{"compound": "tetragonal BeS2O7", "space_group": "P-42_1m, tetragonal", "method": "r2SCAN+rVV10", "total spin moment per formula unit [μB]": 0.00}
{"compound": "tetragonal Mn2MoO6", "space_group": "P4_2/mnm, tetragonal", "method": "PBE+U", "magnetic moment [μB/formula unit]": 8.00}
{"compound": "cubic Ni2WSb", "space_group": "Fm-3m, cubic", "method": "DFT (PBE)", "remark": "another spin order may be lower", "total spin moment [μB per formula unit]": 1.00}
{"compound": "rhombohedral SrZrO3", "space_group": "R-3c, rhombohedral", "method": "DFT (r2SCAN)", "magnetic moment [μB/formula unit]": 0.00}
{"compound": "monoclinic Sr3Al2O6", "space_group": "P2_1/c, monoclinic", "method": "hybrid DFT (HSE06)", "magnetic moment per formula unit [μB]": 0.00}
{"compound": "Fe4Pt3Pd2", "space_group": "C2/m", "method": "r2SCAN+SOC", "net magnetic moment [μB/formula unit]": 14.54}
{"compound": "orthorhombic Rb3KPd2O4", "space_group": "Pmm2, orthorhombic", "method": "DFT (r2SCAN)", "total magnetic moment per formula unit [μ_B]": 0.00}
{"compound": "SrBi2", "space_group": "Cmcm", "method": "DFT (r2SCAN)", "magnetic moment [μB/formula unit]": 0.00}
{"compound": "hexagonal Y3NiAl3Si2", "space_group": "P-62m, hexagonal", "method": "DFT (PBE)", "magnetic moment [μB per formula unit]": 0.00}
{"compound": "tetragonal CaLa2Sb2", "space_group": "I4/mmm, tetragonal", "method": "DFT (r2SCAN)", "total magnetic moment per formula unit [μ_B]": 0.00}
{"compound": "Y7PdBr12", "space_group": "R-3", "method": "r2SCAN+rVV10", "net magnetic moment [μB per formula unit]": 0.00}
{"compound": "cubic Sr2C3", "space_group": "I-43d, cubic", "method": "DFT (r2SCAN)", "magnetic moment [μB/formula unit]": 0.00}
{"compound": "hexagonal SrIn2As2", "space_group": "P6_3/mmc, hexagonal", "method": "r2SCAN+rVV10", "magnetic moment [μB per formula unit]": 0.00}
{"compound": "tetragonal NaLi3Mn4F20", "space_group": "I4_1/a, tetragonal", "method": "r2SCAN+rVV10", "total magnetic moment [μB/formula unit]": 0.00}
{"compound": "Tutton salt Rb2Co(SO4)2·6H2O", "method": "r2SCAN+U", "net moment [μB/formula unit]": 3.00}
{"compound": "orthorhombic PtBeSi", "space_group": "Pnma, orthorhombic", "method": "DFT (PBE)", "magnetic moment per formula unit [μB]": 0.00}
{"compound": "cubic TiCu2Zn", "space_group": "Fm-3m, cubic", "method": "r2SCAN+rVV10", "total magnetic moment per formula unit [μB]": 0.00}
{"compound": "hexagonal Mn4AuC2As", "space_group": "P-6m2, hexagonal", "method": "DFT (PBEsol)", "remark": "other calculations of this phase find no net moment", "net magnetic moment [μB/formula unit]": 8.08}
{"compound": "cubic Cs3CoF6", "space_group": "Fm-3m, cubic", "method": "WC", "remark": "not the ground state", "net magnetic moment [μB per formula unit]": 4.0}
{"compound": "Gd2AsTe", "space_group": "I41/amd", "method": "DFT (r2SCAN)", "magnetic moment per formula unit [μB]": 0.00}
{"compound": "orthorhombic Mn2ZnSn", "space_group": "Cmcm, orthorhombic", "method": "r2SCAN+rVV10", "net magnetic moment [μB per formula unit]": 0.00}
{"compound": "orthorhombic RuB31N32", "space_group": "Imm2, orthorhombic", "method": "r2SCAN+rVV10", "remark": "the magnetic order is undecided", "total magnetic moment per formula unit [μB]": 1.00}
{"compound": "Heusler ThAu2In", "method": "DFT (r2SCAN)", "total magnetic moment [μB per formula unit]": 0.00}
{"compound": "trigonal MoCo2Au2", "space_group": "P-3m1, trigonal", "method": "DFT (PBEsol)", "remark": "another spin order may be lower", "magnetic moment [μB/formula unit]": 1.75}